Calculated properties

When Bi2InAu3 (space group I4/mmm, #139) is calculated with SevenNet-0 (machine-learned potential), the heat of formation is 0.0 eV/atom.
We ran r²SCAN+U on a disordered solid solution of CaRh1.5V0.5O4 (space group Pnma, #62) and found that its heat of formation is -2.0 eV/atom.
When La6Cu2SiGeSe14 (space group P3) is calculated with r²SCAN+D3(BJ), the heat of formation is -1.7 eV/atom.
We ran r²SCAN on Cr8BeCd3S16 (space group P63mc, #186) and found that its heat of formation is -1.0 eV/atom.